Simulation summary

Within r2SCAN+rVV10, the (001) surface of HgNb₇S₁₆ [#13] is found to have a work function Φ of 6.03 eV.
The (100) surface of perovskite NaOsO₃ (10.7 Å slab) was studied in HSEsol+SOC, where its work function Φ equals 5.35 eV.
Within r²SCAN, the (112̄0) surface of Sc₄Zn₂InGa [#166] (Sc₄Zn₂InGa termination above Sc₄Zn₂InGa) is found to have a work function Φ of 3.98 eV.
The (01-111) surface of NiPtF2 [R-3m] (ending in half a plane of Pt over F) was studied in r2SCAN+rVV10, where its work function Φ equals 5.23 eV.
Within r²SCAN, the (001) surface of ScTaRu₂ [#123] (Sc termination above Ru) is found to have a work function Φ of 3.51 eV.
The (110) surface of Ta6BiSb [Pm-3] was studied in r²SCAN, where its work function Φ equals 4.21 eV.
Within r²SCAN, the (101̄5) surface of Ba₂YMgSb₃ [#194] is found to have a work function Φ of 3.37 eV.
The (101) surface of Mn₇ZnN₂ [#123] (Mn (out of Mn₂N) termination above 2 Mn) was studied in r²SCAN, where its work function Φ equals 4.25 eV.
Within r²SCAN, the (110) surface of Pd4S [P-421c] is found to have a work function Φ of 4.89 eV.
Within vdW-DF3-opt2, the (112̄0) surface of NiB₄ [#166] (10.1 Å slab) is found to have a work function Φ of 5.40 eV.
A sheet of MnTe2 [P-3m1] (2 layers) was studied in LDA, where its work function Φ equals 4.91 eV.
Within r²SCAN, the (101̄0) surface of Mg₃Zr₅C [#193] is found to have a work function Φ of 3.81 eV.